Calculated properties

[rVV10] YScH2ClI3 (P3m1): unit-cell volume = 379.1 Å³, number of formula units Z = 2, volume per atom = 23.70 Å³
[r2SCAN] Li7PtO6 (R3): cell volume (hexagonal axes) = 375.1 Å³, number of formula units Z = 3
[rev-vdW-DF2] LaRhF6 (R-3) (remark: doubtful: it relaxed to a cell whose proportions differ from the given one's by over 8%): conventional cell volume (hexagonal axes, 24 atoms) = 363.3 Å³
[PBEsol] CrSi2 (P6422): unit cell volume = 104.3 Å³, number of formula units Z = 3